L10 PdNi was studied in PET-OMat-S (machine-learned potential), where its conventional cell volume equals 26.34 Å³ and its number of formula units Z equals 1.

CdCuS2 (#156) was studied in AM05, where its conventional cell volume (Z = 1) equals 83.20 Å³.

Within r²SCAN+SOC, ScTa3Zr2 (#189) is found to have a conventional cell volume (Z = 1) of 122.8 Å³.

Within PET-MAD-S 1.6 (machine-learned potential), Ti4CN3 (Cmmm) is found to have a conventional cell volume of 155.5 Å³ and a number of formula units Z of 2.

Within r²SCAN, CsTaF6 (R-3m) is found to have a conventional cell volume (hexagonal axes) of 461.3 Å³, a number of formula units Z of 3 and a volume per atom of 19.22 Å³.

Within GGA-PBEsol, VPt2Al (#225) is found to have a conventional cell volume (Z = 4) of 232.4 Å³.

Within LDA, CuAu-ordered AgInSe2 (P-4m2) is found to have a conventional cell volume of 105.8 Å³ and a number of formula units Z of 1.

K2AuInI6 (#123) was studied in SevenNet-0 (machine-learned potential), where its conventional cell volume (Z = 1) equals 420.5 Å³ and its volume per atom equals 42.05 Å³.

Within SevenNet-0 (machine-learned potential), Sc2S3 (C2/c) is found to have a conventional cell volume of 428.7 Å³ and a number of formula units Z of 4.

Within AM05, half-Heusler ZrPdGe (F-43m) is found to have a conventional cell volume of 225.5 Å³, a number of atoms in the cell of 12 and a volume per atom of 18.79 Å³.

Within HSEsol, PtTe (R3m) is found to have a conventional cell volume (hexagonal axes) of 389.9 Å³ and a number of atoms in the cell of 18.

Rb2K3InBr6 (C2/m) was studied in r²SCAN+rVV10, where its conventional cell volume equals 881.3 Å³ and its number of formula units Z equals 2.

Within r²SCAN, Sr2ZnTeO6 (C2/m) is found to have a conventional cell volume (Z = 2) of 251.0 Å³.

ZnGeN2 (R3m) was studied in PET-MAD-S 1.6+D3(BJ) (machine-learned potential), where its conventional cell volume (hexagonal axes) equals 136.7 Å³, its number of atoms in the cell equals 12 and its volume per atom equals 11.39 Å³.

mercurous sulfate (Hg2SO4) (#5) was studied in r²SCAN+rVV10, where its conventional cell volume equals 240.2 Å³ and its number of atoms in the cell equals 14.

Within r²SCAN+U, PbScPuO6 (#163) is found to have a conventional cell volume (18 atoms) of 274.5 Å³.